Calculations on tetragonal Zn2CdS3 (I-4m2) with DFT-LDA yield a volume of the conventional unit cell of 245.5 Å³, a number of atoms in the cell of 12 and a volume per atom of 20.46 Å³.